Computed values

Compound; Space group; Theory; Result
monoclinic Ba2AlS4; P2_1/m; r²SCAN+rVV10; unit-cell volume (14 atoms) 370.0 Å³
orthorhombic Sb2O3; Pccn; MACE-MPA-0 (machine-learned potential); "volume of the conventional unit cell (Z = 4) 376.8 Å³; volume per atom 18.84 Å³"
tetragonal AlTaO4; I4_1md; DFT (r2SCAN); cell volume V (Z = 4) 247.4 Å³
cubic NaCdP; F-43m; DFT (r2SCAN); unit cell volume (Z = 4) 258.6 Å³
marcasite-type RuN2; -; MACE-MPA-0 (machine-learned potential); "volume of the conventional unit cell 56.35 Å³; number of atoms in the cell 6"
tetragonal ordered Hg0.2Zn0.8S; I-4m2; DFT (r2SCAN); unit cell volume (20 atoms) 414.5 Å³
orthorhombic ordered In0.75Al0.125Ga0.125Te; Amm2; PET-MAD-S 1.6 (machine-learned potential); unit cell volume (32 atoms) 1049 Å³
triclinic BaPtS6; P-1; hybrid DFT (HSE06); volume of the unit cell (8 atoms) 240.7 Å³
Ti3HfCP3; R3m; revPBE; "volume of the unit cell (hexagonal axes, Z = 3) 358.6 Å³; volume per atom 14.94 Å³"
Ca2GeO4; Pbam; hybrid DFT (HSE06); unit cell volume (Z = 2) 164.9 Å³
arsenopyrite-type FeAsTe; -; DFT (r2SCAN); unit-cell volume (Z = 4) 214.7 Å³
cubic Zn4C; Pm-3m; PET-OMAD-S (machine-learned potential); "cell volume V (Z = 1) 68.69 Å³; volume per atom 13.74 Å³"
hexagonal NbNi3; P6_3/mmc; PET-OMat-S (machine-learned potential); "volume of the unit cell 98.86 Å³; number of formula units Z 2"
Rb2KInH6; Fm-3m; DFT (r2SCAN); "unit-cell volume (Z = 4) 724.0 Å³; volume per atom 18.10 Å³"
Mg2Hf2Zr; I4/mmm; DFT-PBEsol; cell volume (Z = 2) 217.8 Å³
tetragonal Tl2ZnGeO4; I-4; DFT (r2SCAN); unit cell volume (Z = 2) 257.4 Å³